DFT (PBEsol) predicts that tetragonal Ir₄Rh₅Ni (P4/mmm, no. 123) has a conventional cell volume of 134.3 Å³, a number of atoms in the cell of 10 and a volume per atom of 13.43 Å³.
r²SCAN+rVV10 predicts that monoclinic GeAs (C2/m) has a conventional cell volume (Z = 12) of 566.2 Å³.
PET-OMat-S (machine-learned potential) gives monoclinic Rb₂PbGe₂Se₄ (C2/m, no. 12) a conventional cell volume of 565.3 Å³ and a number of formula units Z of 2.
BEEF-vdW gives tetragonal Zr₂Co (I4/mcm, no. 140) a conventional cell volume (12 atoms) of 222.5 Å³.